{"formula": "monoclinic La2ZnSnO6", "sg": "P21/c", "xc": "r2SCAN meta-GGA", "net magnetization [Bohr magnetons per atom]": 0.00}